Formula & Space group & Case & Theory & Formation energy with Fermi level in mid gap [eV] \\
\hline
2H-tungsten disulfide & P6$_3$/mmc & interstitial sodium, at the allowed chemical potentials that minimize its formation energy & r2SCAN+rVV10 with HSE06 band edges & 0.96 \\